La3Bi2Te (Immm) by DFT (r2SCAN) => enthalpy of formation -1.51 eV atom⁻¹
ZrTiNSe (R3m) by DFT-PBEsol => volume 14.1 Å^3/atom
ordered Al0.5Ga0.5 (C2/m), 4 + 4 superlattice by DFT (r2SCAN) => crystallographic density Dx 4.542 g/cc, mean distance to the closest neighbouring atom 2.711 angstrom, unit cell dimension a 8.359 angstrom, b-axis length 2.807 angstrom, unit cell dimension c 12.05 angstrom, lattice angle β of the conventional cell 90.12 degrees
Td-WTe2 contact to 1L-WSSe (S side down) by r2SCAN+rVV10 with HSE06 band edges (remark: this method failed a lab check: a barrier's change between two contacts, against spectra) => electron Schottky barrier 0.570 eV, hole Schottky barrier 1.36 eV